According to r2SCAN, CoVNb (Imma, #74) has a L* value of 82, a CIE a* of -1, a CIELAB b* of 2 and a CIELAB chroma C* of 2.

According to r2SCAN+rVV10, TaNbS4 (P-6m2) has a L* value of 60, a CIE a* of 1, a CIELAB b* of -5 and a CIELAB chroma C* of 5.

According to r2SCAN, HfYLa2P4 (P2/m, #10) has a L* value of 67, a CIE a* of -1, a CIELAB b* of -1 and a CIELAB chroma C* of 2.

At the r2SCAN level, AgMgDy (P-62m, #189) shows a L* value of 85, a CIE a* of -2, a CIELAB b* of 8 and a CIELAB chroma C* of 8.

At the r2SCAN level, Mg5Pt6Sb (Immm) shows a L* value of 79, a CIE a* of 1, a CIELAB b* of 2 and a CIELAB chroma C* of 3.

At the r2SCAN level, In6ZrSc (P4/mmm, #123) shows a L* value of 84, a CIE a* of -2, a CIELAB b* of 6 and a CIELAB chroma C* of 6.

According to r2SCAN, MoY2C2 (P42/mnm, #136) has a L* value of 70, a CIE a* of 6, a CIELAB b* of 1 and a CIELAB chroma C* of 6.

At the r2SCAN level, Au2NdSi2 (I4/mmm, #139) shows a L* value of 76, a CIE a* of 1, a CIELAB b* of -1 and a CIELAB chroma C* of 1.

At the r2SCAN level, Pt8YSr3 (R3m, #160) shows a L* value of 81, a CIE a* of -1, a CIELAB b* of 6 and a CIELAB chroma C* of 6.

According to r2SCAN, Hf3Sn (I4/mmm) has a L* value of 75, a CIE a* of 1, a CIELAB b* of -3 and a CIELAB chroma C* of 3.

At the r2SCAN level, ReUB3 (P63/mmc, #194) shows a L* value of 78, a CIE a* of 1, a CIELAB b* of 1 and a CIELAB chroma C* of 1.

At the r2SCAN level, Al3NiTi2 (P63/mmc, #194) shows a L* value of 78, a CIE a* of 0.00, a CIELAB b* of 5 and a CIELAB chroma C* of 5.

According to r2SCAN, Sr2RhIr3Si4 (P-4m2) has a L* value of 77, a CIE a* of 4, a CIELAB b* of 5 and a CIELAB chroma C* of 6.

At the r2SCAN level, ZnPt3Fe2 (P4/mmm, #123) shows a L* value of 81, a CIE a* of -2, a CIELAB b* of 3 and a CIELAB chroma C* of 4.

According to r2SCAN, AgPd4Sr (F-43m, #216) has a L* value of 79, a CIE a* of -2, a CIELAB b* of 4 and a CIELAB chroma C* of 5.

According to r2SCAN, NiMgGe2 (Cmcm, #63) has a L* value of 80, a CIE a* of 1, a CIELAB b* of 1 and a CIELAB chroma C* of 2.

At the r2SCAN level, PdTi6C4 (Cmcm, #63) shows a L* value of 73, a CIE a* of 0.00, a CIELAB b* of -1 and a CIELAB chroma C* of 1.

According to r2SCAN, Rh6IrPt5 (Immm) has a L* value of 91, a CIE a* of 0.00, a CIELAB b* of 2 and a CIELAB chroma C* of 2.

At the r2SCAN+rVV10 level, IrRhBa2 (R3m, #160) shows a L* value of 70, a CIE a* of -1, a CIELAB b* of -4 and a CIELAB chroma C* of 4.

According to r2SCAN, Mg3Al (P63/mmc) has a L* value of 94, a CIE a* of 0.00, a CIELAB b* of -1 and a CIELAB chroma C* of 1.

According to r2SCAN, Nb4N5 (I4/m, #87) has a L* value of 82, a CIE a* of -1, a CIELAB b* of 20 and a CIELAB chroma C* of 20.

At the r2SCAN level, Ga3PtCa3Ge2 (P-62m, #189) shows a L* value of 80, a CIE a* of -5, a CIELAB b* of 2 and a CIELAB chroma C* of 5.

According to r2SCAN, Pb4Rb3F12 (Im-3, #204) has a L* value of 21, a CIE a* of -2, a CIELAB b* of -10 and a CIELAB chroma C* of 10.

At the r2SCAN level, GaIr4Sr2Si3 (P-4m2, #115) shows a L* value of 77, a CIE a* of 4, a CIELAB b* of 1 and a CIELAB chroma C* of 5.